Calculated properties

Compound	Symmetry	Theory	Result
Ga$_{3}$Al$_{3}$As$_{3}$Sb$_{2}$P	No. 157	MACE-MPA-0+D3(BJ) (machine-learned potential)	unit cell volume 288.8 Å³; number of atoms in the cell 12
LaPt2Ge2	P4/nmm	r2SCAN	cell volume (Z = 2) 194.7 Å³; volume per atom 19.47 Å³
TlInTe$_{5}$	No. 5	MACE-MPA-0 (machine-learned potential)	unit cell volume (Z = 6) 1521 Å³
Ga2VO4	P4122	r2SCAN+U	unit cell volume (28 atoms) 291.8 Å³
AuAgIn$_{3}$Sn	No. 25	PET-MAD-S 1.6 (machine-learned potential)	volume of the conventional unit cell (Z = 1) 145.6 Å³; volume per atom 24.27 Å³
Mg2Ge2PSb3	C2	optB86b-vdW	volume of the unit cell 464.0 Å³; number of formula units Z 2
Hf$_{3}$Te$_{2}$	No. 139	rev-vdW-DF2	conventional cell volume 245.1 Å³; number of atoms in the cell 10
Y$_{4}$CuAu$_{3}$Si$_{4}$	No. 194	r2SCAN	volume of the unit cell (Z = 2) 484.8 Å³
HfZrMoCu	P4mm	PBEsol	unit cell volume 69.09 Å³; number of atoms in the cell 4
Sc2Os	I4/mmm	r2SCAN	volume of the conventional unit cell (Z = 2) 121.3 Å³
AlSI	P21/m	rev-vdW-DF2	unit cell volume (6 atoms) 178.9 Å³
Er	No. 225	PET-OMat-S (machine-learned potential)	volume of the conventional unit cell (4 atoms) 121.7 Å³
AgBi$_{4}$Te$_{7}$	No. 164	r2SCAN+rVV10	volume of the unit cell (Z = 1) 394.8 Å³
Mo$_{3}$Pd$_{25}$In$_{4}$	No. 225	r2SCAN	cell volume V (Z = 8) 3965 Å³; volume per atom 15.49 Å³
AlTe	No. 194	r2SCAN+rVV10	unit cell volume (Z = 4) 250.8 Å³; volume per atom 31.35 Å³
Ca$_{4}$Pd	No. 72	r2SCAN	unit cell volume 694.2 Å³; number of formula units Z 4
Cd$_{2}$Cu$_{4}$S$_{3}$Se$_{3}$	No. 156	PET-MAD-S 1.6 (machine-learned potential)	unit-cell volume 251.3 Å³; number of formula units Z 1
PdRhNi$_{2}$AsP	No. 99	PBEsol	conventional cell volume 76.05 Å³; number of formula units Z 1; volume per atom 12.68 Å³
PdF$_{2}$	No. 141	r2SCAN	cell volume V 179.5 Å³; number of formula units Z 4
AuAgO$_{2}$	No. 53	HSE12s+SOC	volume of the conventional unit cell 117.3 Å³; number of atoms in the cell 8
Ca$_{4}$Cu	No. 12	r2SCAN	volume of the unit cell 696.8 Å³; number of atoms in the cell 20; volume per atom 34.84 Å³
Cu3Au-type Pt$_{3}$In	-	r2SCAN	unit cell volume (Z = 1) 64.72 Å³
PbZn3SSe3	Pmm2	PET-MAD-S 1.6 (machine-learned potential)	unit-cell volume 201.3 Å³; number of atoms in the cell 8
PaO(IO$_{4}$)	No. 4	r2SCAN	cell volume V 193.2 Å³; number of formula units Z 2
CaICl	No. 12	r2SCAN+rVV10	unit-cell volume (Z = 4) 410.2 Å³
C$_{28}$H$_{32}$CdO$_{9}$	No. 5	MACE-MPA-0+D3(BJ) (machine-learned potential)	unit cell volume (Z = 2) 1377 Å³
NiRh$_{4}$	No. 87	r2SCAN	volume of the unit cell 132.0 Å³; number of atoms in the cell 10; volume per atom 13.20 Å³
InCoS$_{2}$	No. 166	mBEEF	unit cell volume (hexagonal axes) 222.3 Å³; number of formula units Z 3
SrGa2Bi	P4/mmm	r2SCAN	unit cell volume (4 atoms) 105.6 Å³
Cs$_{4}$SnS$_{4}$	No. 215	PBE	unit cell volume (Z = 1) 361.3 Å³
ordered Sn$_{0.5}$Si$_{0.5}$S$_{0.5}$Se$_{1.5}$	No. 11	HSE06+D3	unit cell volume (12 atoms) 282.2 Å³
LiSb5S8	P-1	r2SCAN+rVV10	unit cell volume (28 atoms) 678.2 Å³